DFT results

[r²SCAN] RaGa2Sb2O7 (R32): shortest Ga–O bond length = 1.79 Å, shortest Sb–O bond length = 1.96 Å, shortest Ra–O bond length = 2.86 Å
[r²SCAN] MgAg₉Ga₂ (#123): distance between nearest silver atoms = 2.87 Å, shortest Ag–Ga bond length = 2.87 Å, shortest Mg–Ag bond length = 2.90 Å
[r²SCAN] AgPbAsS3 (P21/c): shortest As–S bond length = 2.27 Å, shortest Ag–S bond length = 2.47 Å, shortest Pb–S bond length = 2.84 Å
[r²SCAN] Zr₄AgIn₅ (#123): shortest Ag–In bond length = 2.98 Å, shortest Zr–In bond length = 3.11 Å
[r2SCAN+rVV10] Cu₂RuCl₆ (#148): shortest Cu–Cl bond length = 2.21 Å, shortest Ru–Cl bond length = 2.35 Å
[r²SCAN] Ba2(TeO2)(TeO3) (Pm): shortest Te–O bond length = 1.87 Å, shortest Ba–O bond length = 2.74 Å
[r2SCAN+rVV10] HgSnBi₂ (#122): shortest Hg–Bi bond length = 2.89 Å, shortest Sn–Bi bond length = 2.92 Å
[r²SCAN] Co₆GaB₂ (#71): distance between nearest boron atoms = 1.78 Å, shortest Co–B bond length = 2.01 Å, shortest Co–Ga bond length = 2.31 Å
[r²SCAN] ordered MgIn₀.₅Ga₂.₅ (#55): shortest Mg–Ga bond length = 2.87 Å, distance between nearest gallium atoms = 2.90 Å, shortest In–Ga bond length = 3.01 Å
[r2SCAN+rVV10] C38H8F20Mo2N2O8 (P-1): shortest H–C bond length = 1.08 Å, shortest C–O bond length = 1.26 Å, shortest C–F bond length = 1.32 Å, shortest N–C bond length = 1.34 Å, distance between nearest carbon atoms = 1.38 Å, shortest Mo–O bond length = 2.06 Å
[r²SCAN] ordered Hf₀.₅Ti₁.₅Sb (#26): shortest Ti–Sb bond length = 2.71 Å, shortest Hf–Sb bond length = 2.88 Å
[r²SCAN] AmSbO₄ (#14): shortest Sb–O bond length = 1.96 Å, shortest Am–O bond length = 2.32 Å
[r²SCAN] alpha-dibismuth trimolybdenum dodecaoxide: shortest Mo–O bond length = 1.70 Å, shortest Bi–O bond length = 2.17 Å
[r²SCAN] Y₄AgZn₃ (#123): shortest Y–Zn bond length = 3.08 Å, shortest Y–Ag bond length = 3.14 Å
[r²SCAN] Hf8ON2 (C2/m): shortest Hf–N bond length = 2.15 Å, shortest Hf–O bond length = 2.19 Å
[r²SCAN] YMn₂PN (#63): shortest Mn–N bond length = 1.89 Å, shortest Mn–P bond length = 2.39 Å, shortest Y–N bond length = 2.53 Å
[r²SCAN] Ba₂Sr₅Ca₅ (#12): shortest Sr–Ca bond length = 4.08 Å, distance between nearest strontium atoms = 4.11 Å, shortest Ba–Ca bond length = 4.14 Å
[r2SCAN+rVV10] C₁₁H₁₈N₄O₅SZn (#2): shortest Zn–O bond length = 1.95 Å
[r²SCAN] He₂CaZrF₆ (#225): shortest Zr–F bond length = 2.02 Å, shortest Ca–F bond length = 2.25 Å, shortest He–F bond length = 3.02 Å
[r²SCAN] CsAg₂F₇ (#15): shortest Ag–F bond length = 1.90 Å, shortest Cs–F bond length = 3.01 Å
[r2SCAN+U] K₃CaPu₂O₉ (#8): shortest Pu–O bond length = 1.93 Å, shortest Ca–O bond length = 2.28 Å, shortest K–O bond length = 2.91 Å
[r²SCAN] SrB₂Se₄ (#9): shortest B–Se bond length = 1.92 Å, shortest Sr–Se bond length = 3.19 Å
[r²SCAN] LaPd2Zn4 (P42/mnm): shortest Pd–Zn bond length = 2.59 Å, shortest La–Pd bond length = 2.94 Å
[r²SCAN] Lu₂ReB₆ (#55): distance between nearest boron atoms = 1.73 Å, shortest Re–B bond length = 2.33 Å, shortest Lu–B bond length = 2.55 Å
[r²SCAN] KNaSeO₃ (#164): shortest Se–O bond length = 1.70 Å, shortest Na–O bond length = 2.38 Å, shortest K–O bond length = 2.93 Å
[r²SCAN] Nb3Ru (P4/mmm): distance between nearest niobium atoms = 2.79 Å, shortest Nb–Ru bond length = 2.79 Å
[r2SCAN+rVV10] La₂RhTe (#11): shortest La–Rh bond length = 2.87 Å, shortest La–Te bond length = 3.29 Å
[r²SCAN] Ba3Au5 (Cmcm): distance between nearest gold atoms = 2.79 Å, shortest Ba–Au bond length = 3.37 Å
[r2SCAN+U] quadruple perovskite YCu₃Mn₄O₁₂: shortest Mn–O bond length = 1.92 Å, shortest Cu–O bond length = 1.95 Å, shortest Y–O bond length = 2.52 Å
[r²SCAN] LaPd₂ (#63): distance between nearest palladium atoms = 2.83 Å, shortest La–Pd bond length = 2.92 Å
[r²SCAN] ScCu₂Zn₄ (#139): distance between nearest copper atoms = 2.45 Å, distance between nearest zinc atoms = 2.48 Å, shortest Sc–Zn bond length = 2.75 Å
[r²SCAN] Nb₄AgSnC₂ (#187): shortest Nb–C bond length = 2.17 Å, shortest Nb–Ag bond length = 2.98 Å, shortest Nb–Sn bond length = 2.99 Å